Calculations on hafnium(III) chloride in No. 193 with HSE yield a computed E_gap with SO coupling of 0.00 eV. Calculations on BaPb3S4 in No. 65 (+1.6% [010] uniaxial strain, lateral dimensions fixed) with r²SCAN yield a lowest optical phonon frequency at Γ (imaginary shown as negative) of -92.00 cm^-1. Calculations on CuHfTa in No. 129 with r²SCAN yield a principal EFG component V_zz at the Hf site of 3.66 ×10²¹ V/m², a Hf quadrupolar asymmetry parameter η_Q of 0.00, an absolute value of eQV_zz/h at the hafnium nucleus of 298 MHz, a highest Hf NQR frequency of 63.9 MHz, a principal EFG component V_zz at the Ta site of 16.3 ×10²¹ V/m² and a Ta quadrupolar asymmetry parameter η_Q of 0.00. Calculations on WIrP in Pnma with r²SCAN yield an α_s (opaque sample) of 46 %, a VLT (10 nm film) of 15 %, a hyperbolic window width of 0.00 eV and an average interband contribution to Im(ε) in the 800–2500 nm range of 21. Calculations on LiI (100) (Fm-3m) deposited on Cu2HgSiTe4 (001) (I-42m) with r²SCAN+rVV10 yield a work per unit area to separate the interface into two free surfaces of 0.393 J/m2, a shortest nearest-neighbour distance across the interface of 2.82 Å and an interfacial dipole shift of -0.424 eV. Calculations on the (12-1) surface of lanthanum diarsenide in No. 14 (outermost layer La, subsurface LaAs3, from the bulk band edges) with r²SCAN+rVV10 yield a surface ionization energy of 3.7 eV. Calculations on the Mössbauer hyperfine parameters of 121Sb in Os4PrSb12 in No. 204 with r²SCAN yield a Sb IS vs. InSb of 0.05 mm/s, an eQV_zz(Sb) of 8.82 mm/s, a principal EFG component V_zz at the Sb site of -20.1 ×10²¹ V/m² and a Sb quadrupolar asymmetry parameter η_Q of 0.47. With r²SCAN, we obtain for melt-quenched amorphous Co-B-Si (10 at.% B and 10 at.% Si, balance Co) (remark: a learned potential made the glass; some cells are partly ordered) a density of 8.16 g/cc.